{"compound": "In2Ga2AsSb3", "space_group": "Pmm2", "system": "biaxial ε∥ = +1%, (100) plane", "method": "r²SCAN", "maximum distance from Ga to its first-shell neighbors [Å]": 2.685, "perpendicular strain ε⊥ along the (100) normal [%]": -0.598}